## manganese thorium selenide (MnThSe3) (space group Cmcm), for T = 300 K
DFT (r2SCAN) results
frequency below which heat is carried (50%): 37 cm-1
frequency below which heat is carried (90%): 141 cm-1

## Ca6 F1 N1 Sn2 (space group Fm-3m), for T = 600 K
DFT (r2SCAN) results
frequency below which heat is carried (50%): 63 cm-1
frequency below which heat is carried (90%): 142 cm-1

## MgZn4S5 (space group P3m1), at 300 K
DFT (r2SCAN) results
frequency below which heat is carried (50%): 52 cm-1
frequency below which heat is carried (90%): 113 cm-1

## zinc gallium selenide (Zn3Ga2Se6) (space group R3), for T = 600 K
DFT (r2SCAN) results
frequency below which heat is carried (50%): 33 cm-1
frequency below which heat is carried (90%): 59 cm-1

## Ge1 O8 Si3 (space group P3221), for T = 600 K
DFT (r2SCAN) results
frequency below which heat is carried (50%): 56 cm-1
frequency below which heat is carried (90%): 190 cm-1

## In1 Sb1 Se1 (space group Cm), for T = 600 K
r2SCAN+rVV10 results
frequency below which heat is carried (50%): 31 cm-1
frequency below which heat is carried (90%): 68 cm-1

## barium cobalt ruthenium oxide (Ba3Co2RuO9) (space group Cm), for T = 600 K
r2SCAN+U results
frequency below which heat is carried (50%): 57 cm-1
frequency below which heat is carried (90%): 246 cm-1

## monoclinic AlNbO4 (space group C2/m), at 600 K
DFT (r2SCAN) results
frequency below which heat is carried (50%): 81 cm-1
frequency below which heat is carried (90%): 288 cm-1

## magnesium cobalt chromium oxide (MgCoCr4O8) (space group I-4m2), for T = 600 K
r2SCAN+U results
frequency below which heat is carried (50%): 85 cm-1
frequency below which heat is carried (90%): 176 cm-1

## MgCrN2 (space group P63/mmc), at 600 K
DFT (r2SCAN) results
frequency below which heat is carried (50%): 205 cm-1
frequency below which heat is carried (90%): 398 cm-1

## lanthanum copper oxide (LaCuO3) (space group Ama2), for T = 600 K
DFT (r2SCAN) results
frequency below which heat is carried (50%): 56 cm-1
frequency below which heat is carried (90%): 159 cm-1

## HfTi3N4 (space group Pm-3m), at 300 K
DFT (r2SCAN) results
frequency below which heat is carried (50%): 104 cm-1
frequency below which heat is carried (90%): 187 cm-1

## Cd4 Se1 Te3 (space group P-43m), for T = 300 K
r2SCAN+rVV10 results
frequency below which heat is carried (50%): 22 cm-1
frequency below which heat is carried (90%): 64 cm-1

## Co1 O1 Se1 Sr1 (space group P63mc), for T = 300 K
DFT (r2SCAN) results
frequency below which heat is carried (50%): 70 cm-1
frequency below which heat is carried (90%): 137 cm-1

## cesium silver zirconium telluride (Cs2Ag2ZrTe4) (space group C222), for T = 300 K
r2SCAN+rVV10 results
frequency below which heat is carried (50%): 24 cm-1
frequency below which heat is carried (90%): 51 cm-1

## cordierite (Mg2Al4Si5O18), for T = 300 K
DFT (r2SCAN) results
frequency below which heat is carried (50%): 65 cm-1
frequency below which heat is carried (90%): 204 cm-1

## calcium zinc manganese oxide (Ca3ZnMnO6) (space group R-3c), for T = 600 K
r2SCAN+U results
frequency below which heat is carried (50%): 80 cm-1
frequency below which heat is carried (90%): 357 cm-1

## Tb3ONSe2 (space group C2/m), at 300 K
DFT (r2SCAN) results
frequency below which heat is carried (50%): 51 cm-1
frequency below which heat is carried (90%): 144 cm-1

## defect chalcopyrite CdAl2Se4, for T = 600 K
r2SCAN+rVV10 results
frequency below which heat is carried (50%): 31 cm-1
frequency below which heat is carried (90%): 75 cm-1

## Ge3 O4 (space group Pbam), for T = 300 K
DFT (r2SCAN) results
frequency below which heat is carried (50%): 69 cm-1
frequency below which heat is carried (90%): 190 cm-1

## perovskite NdTiO3, for T = 300 K
r2SCAN+U results
frequency below which heat is carried (50%): 64 cm-1
frequency below which heat is carried (90%): 263 cm-1

## Mg1 S4 Sb2 (space group C2/m), for T = 600 K
r2SCAN+rVV10 results
frequency below which heat is carried (50%): 42 cm-1
frequency below which heat is carried (90%): 147 cm-1

## CuRhGeS4 (space group Imma), at 300 K
DFT (r2SCAN) results
frequency below which heat is carried (50%): 52 cm-1
frequency below which heat is carried (90%): 125 cm-1

## manganese tantalum oxide (MnTa2O6) (space group Pbcn), for T = 300 K
r2SCAN+U results
frequency below which heat is carried (50%): 56 cm-1
frequency below which heat is carried (90%): 182 cm-1